DFT results

At the r2SCAN+rVV10 level, HgSb2F12 in No. 2 shows an electrons per atom (filled shells, F 2p) of 5.6 and a band centre from the valence band top (filled shells, F 2p) of -1.71 eV.

According to DFT-r2SCAN, Cu2O(AsO4) in No. 58 has an electrons per atom (filled shells, Cu 3d) of 9.1, a band centre from the Fermi level (filled shells, Cu 3d) of -2.60 eV, an electrons per atom (filled shells, As 4s) of 0.5, a band centre from the Fermi level (filled shells, As 4s) of -9.61 eV, an electrons per atom (filled shells, As 4p) of 1.2 and a band centre from the Fermi level (filled shells, As 4p) of -5.70 eV.

According to DFT-r2SCAN, Y8C3NS4 in No. 166 has an electrons per atom (filled shells, Y 4d) of 1.7, a band centre from the Fermi level (filled shells, Y 4d) of -3.17 eV, an electrons per atom (filled shells, C 2p) of 3.4, a band centre from the Fermi level (filled shells, C 2p) of -1.89 eV, an electrons per atom (filled shells, N 2p) of 4.2 and a band centre from the Fermi level (filled shells, N 2p) of -3.29 eV.

According to DFT-r2SCAN, Ca2Au4SnGe3 in No. 115 has an electrons per atom (filled shells, Au 5d) of 9.6, a band centre from the Fermi level (filled shells, Au 5d) of -5.16 eV, an electrons per atom (filled shells, Sn 5s) of 1.6, a band centre from the Fermi level (filled shells, Sn 5s) of -7.39 eV, an electrons per atom (filled shells, Sn 5p) of 2.9 and a band centre from the Fermi level (filled shells, Sn 5p) of -3.53 eV.

At the DFT-r2SCAN level, Ti5Ga2Sn in I4/mcm shows an electrons per atom (filled shells, Ti 3d) of 2.9, a band centre from the Fermi level (filled shells, Ti 3d) of -1.39 eV, an electrons per atom (filled shells, Ga 4s) of 1.2, a band centre from the Fermi level (filled shells, Ga 4s) of -6.70 eV, an electrons per atom (filled shells, Ga 4p) of 2.6 and a band centre from the Fermi level (filled shells, Ga 4p) of -2.46 eV.

According to r2SCAN+rVV10, C14H14N4S2 in No. 14 has an electrons per atom (filled shells, S 3p) of 4.3 and a band centre from the valence band top (filled shells, S 3p) of -1.48 eV.

According to DFT-r2SCAN, RbNaMgP2O7 in Pna21 has an electrons per atom (filled shells, Rb 4p) of 6.0, a band centre from the valence band top (filled shells, Rb 4p) of -8.63 eV, an electrons per atom (filled shells, P 3p) of 1.1, a band centre from the valence band top (filled shells, P 3p) of -5.09 eV, an electrons per atom (filled shells, O 2p) of 5.1 and a band centre from the valence band top (filled shells, O 2p) of -2.77 eV.

According to DFT-r2SCAN, YAg4Zn in No. 12 has an electrons per atom (filled shells, Y 4d) of 2.3, a band centre from the Fermi level (filled shells, Y 4d) of -2.24 eV, an electrons per atom (filled shells, Ag 4d) of 9.8, a band centre from the Fermi level (filled shells, Ag 4d) of -5.07 eV, an electrons per atom (filled shells, Zn 3d) of 10 and a band centre from the Fermi level (filled shells, Zn 3d) of -7.72 eV.

At the DFT-r2SCAN level, Ti2FeRh2CuAl2 in No. 115 shows an electrons per atom (filled shells, Ti 3d) of 2.8, a band centre from the Fermi level (filled shells, Ti 3d) of -2.42 eV, an electrons per atom (filled shells, Fe 3d) of 6.9, a band centre from the Fermi level (filled shells, Fe 3d) of -1.84 eV, an electrons per atom (filled shells, Rh 4d) of 8.4 and a band centre from the Fermi level (filled shells, Rh 4d) of -3.35 eV.

According to r2SCAN+rVV10, Ba5Te4I in No. 71 has an electrons per atom (filled shells, Ba 5p) of 6.0, a band centre from the Fermi level (filled shells, Ba 5p) of -14.90 eV, an electrons per atom (filled shells, Te 5s) of 1.8, a band centre from the Fermi level (filled shells, Te 5s) of -11.63 eV, an electrons per atom (filled shells, Te 5p) of 5.4 and a band centre from the Fermi level (filled shells, Te 5p) of -3.33 eV.

At the DFT-r2SCAN level, TiCoPtAl in No. 216 shows an electrons per atom (filled shells, Al 3p) of 2.7 and a band centre from the Fermi level (filled shells, Al 3p) of -3.99 eV.

At the r2SCAN+U+rVV10 level, AuCrI4 in No. 15 shows an electrons per atom (filled shells, Au 5d) of 9.7, a band centre from the valence band top (filled shells, Au 5d) of -2.41 eV, an electrons per atom (filled shells, Cr 3d) of 4.7, a band centre from the valence band top (filled shells, Cr 3d) of -2.41 eV, an electrons per atom (filled shells, I 5p) of 5.2 and a band centre from the valence band top (filled shells, I 5p) of -2.12 eV.

According to r2SCAN+rVV10, K3NaAg2Sb2 in Pm has an electrons per atom (filled shells, K 3p) of 6.0, a band centre from the valence band top (filled shells, K 3p) of -14.45 eV, an electrons per atom (filled shells, Ag 4d) of 9.9, a band centre from the valence band top (filled shells, Ag 4d) of -4.00 eV, an electrons per atom (filled shells, Sb 5s) of 1.7 and a band centre from the valence band top (filled shells, Sb 5s) of -8.25 eV.

At the DFT-r2SCAN level, LaAg2F6 in No. 12 shows an electrons per atom (filled shells, Ag 4d) of 9.6, a band centre from the Fermi level (filled shells, Ag 4d) of -2.31 eV, an electrons per atom (filled shells, La 5d) of 0.8, a band centre from the Fermi level (filled shells, La 5d) of -4.23 eV, an electrons per atom (filled shells, La 4f) of 0.2 and a band centre from the Fermi level (filled shells, La 4f) of -3.50 eV.

At the DFT-r2SCAN level, CmCoH4 in No. 63 shows an electrons per atom (filled shells, Cm 6d) of 2.1, a band centre from the valence band top (filled shells, Cm 6d) of -4.84 eV, an electrons per atom (filled shells, Cm 5f) of 7.2, a band centre from the valence band top (filled shells, Cm 5f) of -3.76 eV, an electrons per atom (filled shells, Co 3d) of 7.9 and a band centre from the valence band top (filled shells, Co 3d) of -2.33 eV.

According to DFT-r2SCAN, Sr3RhAu2 in Pnma has an electrons per atom (filled shells, Rh 4d) of 9.0, a band centre from the Fermi level (filled shells, Rh 4d) of -1.54 eV, an electrons per atom (filled shells, Au 5d) of 9.8 and a band centre from the Fermi level (filled shells, Au 5d) of -4.61 eV.

At the r2SCAN+rVV10 level, C20H20I2N8 in No. 2 shows an electrons per atom (filled shells, C 2p) of 2.7, a band centre from the valence band top (filled shells, C 2p) of -5.20 eV, an electrons per atom (filled shells, H 1s) of 0.6, a band centre from the valence band top (filled shells, H 1s) of -5.92 eV, an electrons per atom (filled shells, N 2p) of 3.7 and a band centre from the valence band top (filled shells, N 2p) of -4.48 eV.

At the r2SCAN+rVV10 level, K2Y2ZrSe6 in No. 12 shows an electrons per atom (filled shells, K 3p) of 6.0, a band centre from the valence band top (filled shells, K 3p) of -13.34 eV, an electrons per atom (filled shells, Y 4d) of 1.8, an electrons per atom (filled shells, Zr 4d) of 2.5, an electrons per atom (filled shells, Se 4p) of 4.8 and a band centre from the valence band top (filled shells, Se 4p) of -1.81 eV.

According to DFT-r2SCAN, Rh3IrPt4 in No. 139 has an electrons per atom (filled shells, Rh 4d) of 8.2, a band centre from the Fermi level (filled shells, Rh 4d) of -2.83 eV, an electrons per atom (filled shells, Ir 5d) of 7.8, a band centre from the Fermi level (filled shells, Ir 5d) of -3.37 eV, an electrons per atom (filled shells, Pt 5d) of 8.8 and a band centre from the Fermi level (filled shells, Pt 5d) of -3.96 eV.

At the DFT-r2SCAN level, HfPdSb in No. 62 shows an electrons per atom (filled shells, Hf 5d) of 3.2, a band centre from the Fermi level (filled shells, Hf 5d) of -2.75 eV, an electrons per atom (filled shells, Pd 4d) of 9.3, a band centre from the Fermi level (filled shells, Pd 4d) of -4.13 eV, an electrons per atom (filled shells, Sb 5s) of 1.4 and a band centre from the Fermi level (filled shells, Sb 5s) of -11.14 eV.

According to DFT-r2SCAN, orthorhombic langbeinite-type Tl2Cd2(SO4)3 has an electrons per atom (filled shells, Tl 6s) of 2.0, a band centre from the valence band top (filled shells, Tl 6s) of -1.91 eV, an electrons per atom (filled shells, Tl 6p) of 0.5, a band centre from the valence band top (filled shells, Tl 6p) of -3.55 eV, an electrons per atom (filled shells, Cd 4d) of 10 and a band centre from the valence band top (filled shells, Cd 4d) of -5.97 eV.

According to r2SCAN+rVV10, Zr5P2Te4 in No. 166 has an electrons per atom (filled shells, Zr 4d) of 3.2, a band centre from the Fermi level (filled shells, Zr 4d) of -2.84 eV, an electrons per atom (filled shells, P 3p) of 3.7, a band centre from the Fermi level (filled shells, P 3p) of -4.16 eV, an electrons per atom (filled shells, Te 5s) of 1.7 and a band centre from the Fermi level (filled shells, Te 5s) of -11.68 eV.

At the DFT-r2SCAN level, Ti4Ta2Ge5 in Ibam shows an electrons per atom (filled shells, Ge 4p) of 3.0 and a band centre from the Fermi level (filled shells, Ge 4p) of -3.50 eV.

According to DFT-r2SCAN, CuGaAl4Se8 in No. 111 has an electrons per atom (filled shells, Se 4p) of 4.6 and a band centre from the valence band top (filled shells, Se 4p) of -3.50 eV.

According to DFT-r2SCAN, Cu5Zn3 in No. 123 has an electrons per atom (filled shells, Cu 3d) of 9.8, a band centre from the Fermi level (filled shells, Cu 3d) of -3.26 eV, an electrons per atom (filled shells, Zn 3d) of 10 and a band centre from the Fermi level (filled shells, Zn 3d) of -7.72 eV.

According to DFT-r2SCAN, Y3Ni5Si in No. 74 has an electrons per atom (filled shells, Y 4d) of 2.2, a band centre from the Fermi level (filled shells, Y 4d) of -2.16 eV, an electrons per atom (filled shells, Ni 3d) of 8.9, a band centre from the Fermi level (filled shells, Ni 3d) of -1.76 eV, an electrons per atom (filled shells, Si 3p) of 3.2 and a band centre from the Fermi level (filled shells, Si 3p) of -3.86 eV.

According to DFT-r2SCAN, Sr2RuGa2 in No. 12 has an electrons per atom (filled shells, Ru 4d) of 7.7, a band centre from the Fermi level (filled shells, Ru 4d) of -1.72 eV, an electrons per atom (filled shells, Ga 4s) of 1.4, a band centre from the Fermi level (filled shells, Ga 4s) of -6.11 eV, an electrons per atom (filled shells, Ga 4p) of 2.5 and a band centre from the Fermi level (filled shells, Ga 4p) of -1.79 eV.

According to DFT-r2SCAN, BaLa3Ru in No. 38 has an electrons per atom (filled shells, Ru 4d) of 7.4 and a band centre from the Fermi level (filled shells, Ru 4d) of -2.38 eV.

According to DFT-r2SCAN, La2Cu5Al12 in R-3m has an electrons per atom (filled shells, La 5d) of 2.5, a band centre from the Fermi level (filled shells, La 5d) of -2.72 eV, an electrons per atom (filled shells, La 4f) of 0.2, a band centre from the Fermi level (filled shells, La 4f) of -1.28 eV, an electrons per atom (filled shells, Cu 3d) of 9.7 and a band centre from the Fermi level (filled shells, Cu 3d) of -3.96 eV.

At the DFT-r2SCAN level, Sr2PdCu4Ge3 in No. 115 shows an electrons per atom (filled shells, Pd 4d) of 9.5, a band centre from the Fermi level (filled shells, Pd 4d) of -2.76 eV, an electrons per atom (filled shells, Cu 3d) of 9.7, a band centre from the Fermi level (filled shells, Cu 3d) of -3.12 eV, an electrons per atom (filled shells, Ge 4s) of 1.6 and a band centre from the Fermi level (filled shells, Ge 4s) of -8.52 eV.

At the DFT-r2SCAN level, Cu4Au4Sn in I4/m shows an electrons per atom (filled shells, Sn 5p) of 2.9 and a band centre from the Fermi level (filled shells, Sn 5p) of -4.01 eV.

At the DFT-r2SCAN level, HfTiMoCu in F-43m shows an electrons per atom (filled shells, Hf 5d) of 3.1, a band centre from the Fermi level (filled shells, Hf 5d) of -2.28 eV, an electrons per atom (filled shells, Ti 3d) of 2.8, a band centre from the Fermi level (filled shells, Ti 3d) of -1.69 eV, an electrons per atom (filled shells, Mo 4d) of 5.7 and a band centre from the Fermi level (filled shells, Mo 4d) of -1.72 eV.